DFT results

Calculations on C substituting for As in cubic ordered Ga0.875Al0.125As in F-43m (site 16e at 0.38 0.38 0.38, in the growth that favours it most) with r2SCAN with HSE06 band edges yield a formation energy with Fermi level in mid gap of 1.38 eV.

Calculations on tetragonal Ti3Bi4O12 with r²SCAN yield an electron mass (in the ab plane) of 0.64 m_e and an electron mass (along c) of 10 m_e.

Calculations on cubic PtRhMg2 in Fm-3m with r²SCAN yield a plasma frequency of 6.35 eV, a rms Fermi velocity of 8.32 ×10⁵ m/s and a resistivity times mean free path of 10.8 ×10⁻¹⁶ Ω m².

Calculations on a (100)-oriented surface of monoclinic NiPtFe in C2 (8.5 Å film) with r²SCAN yield a work function of 4.94 eV.